r²SCAN gives Zr5TaC6 (#12) a cell volume (Z = 2) of 304.3 Å³.
r²SCAN gives RuCo (#166) (remark: not the ground state; doubtful) a cell volume (hexagonal axes) of 76.38 Å³ and a number of atoms in the cell of 6.
r2SCAN+rVV10 predicts that TiSiSe3 (C2/m) has a conventional cell volume of 458.6 Å³ and a number of atoms in the cell of 20.
PBEsol predicts that KBaSc2O6 (#123) has a unit cell volume of 141.9 Å³ and a number of atoms in the cell of 10.
HISS predicts that RhAu2Zn3 (#123) has a cell volume of 89.49 Å³ and a number of atoms in the cell of 6.
PBEsol predicts that SrPt2As2 (I4/mmm) has a cell volume V of 201.0 Å³ and a number of atoms in the cell of 10.
RPBE predicts that IrAl3 (#194) has a volume of the unit cell of 126.4 Å³, a number of formula units Z of 2 and a volume per atom of 15.81 Å³.
r²SCAN gives Sc4Se5 (#87) a cell volume of 398.5 Å³ and a number of atoms in the cell of 18.